Compound; Space group; Functional; Result
GaMo3S6; Imm2; DFT-r2SCAN; band centre from the valence band top (filled shells, S 3p) -3.92 eV
Ba2AcAg5Se6; C2/m; r2SCAN+rVV10; "band centre from the valence band top (filled shells, Ac 5f) -2.11 eV; electrons per atom (filled shells, Se 4p) 5.0; band centre from the valence band top (filled shells, Se 4p) -2.38 eV"
Cs2ZnTiS4; Fddd; r2SCAN+rVV10; band centre from the valence band top (filled shells, S 3p) -1.45 eV
FrAuThTe3; Cmcm; r2SCAN+rVV10; "band centre from the valence band top (filled shells, Te 5s) -10.81 eV; electrons per atom (filled shells, Te 5p) 4.6; band centre from the valence band top (filled shells, Te 5p) -2.22 eV"
K3MgIn3Br8; R-3m; r2SCAN+rVV10; band centre from the valence band top (filled shells, Br 4p) -2.26 eV
K2InSn2Cl7; Imm2; r2SCAN+rVV10; "band centre from the valence band top (filled shells, Sn 5s) -5.11 eV; electrons per atom (filled shells, Sn 5p) 1.4; electrons per atom (filled shells, Cl 3p) 5.5; band centre from the valence band top (filled shells, Cl 3p) -2.96 eV"
FeSi4As4; P1; DFT-r2SCAN; band centre from the valence band top (filled shells, As 4p) -3.64 eV
RbSn2VBr8; P-1; r2SCAN+U+rVV10; "band centre from the valence band top (filled shells, V 3d) -1.91 eV; electrons per atom (filled shells, Br 4p) 5.4; band centre from the valence band top (filled shells, Br 4p) -2.21 eV"
BiAuTe2; R-3m; r2SCAN+rVV10; "band centre from the valence band top (filled shells, Te 5s) -10.76 eV; electrons per atom (filled shells, Te 5p) 4.4; band centre from the valence band top (filled shells, Te 5p) -2.11 eV"
TlMnGe2Br8; P-1; r2SCAN+U+rVV10; "band centre from the valence band top (filled shells, Ge 4s) -6.05 eV; electrons per atom (filled shells, Ge 4p) 1.7; electrons per atom (filled shells, Br 4p) 5.3; band centre from the valence band top (filled shells, Br 4p) -2.18 eV"
LaTe2; Immm; r2SCAN+rVV10; band centre from the valence band top (filled shells, Te 5p) -2.02 eV
hatchite (TlAgPbAs2S5); -; r2SCAN+rVV10; band centre from the valence band top (filled shells, S 3p) -2.53 eV
AgBiGe2S6; C2/c; DFT-r2SCAN; "band centre from the valence band top (filled shells, Ge 4s) -10.50 eV; electrons per atom (filled shells, Ge 4p) 2.2; electrons per atom (filled shells, S 3p) 4.6; band centre from the valence band top (filled shells, S 3p) -2.77 eV"
KPbMnBr5; C2/c; r2SCAN+U+rVV10; "band centre from the valence band top (filled shells, Mn 3d) -3.27 eV; electrons per atom (filled shells, Br 4p) 5.6; band centre from the valence band top (filled shells, Br 4p) -1.79 eV"
Rb2GeTeSeS; C2/m; r2SCAN+rVV10; "band centre from the valence band top (filled shells, Te 5s) -9.74 eV; electrons per atom (filled shells, Te 5p) 4.7; band centre from the valence band top (filled shells, Te 5p) -0.96 eV; electrons per atom (filled shells, Se 4p) 4.9; band centre from the valence band top (filled shells, Se 4p) -1.40 eV; electrons per atom (filled shells, S 3p) 4.7"
RbNaUCl6; P-31c; r2SCAN+U; band centre from the valence band top (filled shells, Cl 3p) -2.33 eV